Calculated properties

| Compound | Space group | Functional | Neel temperature [K] | Mean field temperature [K] | Curie Weiss temperature [K] | Magnon bandwidth [meV] | Fastest magnon speed [km/s] | Slowest magnon speed [km/s] |
|---|---|---|---|---|---|---|---|---|
| Co1 F4 Sr1 | I4<sub>1</sub>/a | r2SCAN+U | 2.9 | 4.2 | -4.2 | 0.73 | 0.32 | 0.26 |
| Hf1 Li2 Mn1 S4 | P2/m | r2SCAN | 37 | 56 | -74 | 6.3 | 4.9 | 0.90 |